[r²SCAN+rVV10] BaTaP (P4/nmm): volume = 28.5 Å³ per atom
[PBEsol] NbRhBi (No. 216): volume = 20.5 Å³ per atom
[r²SCANh] Sr16Ge7RuO32 (No. 1): volume = 14.9 Å³ per atom
[HSE06] scheelite-type barium tungstate (No. 88): volume = 17.0 Å³ per atom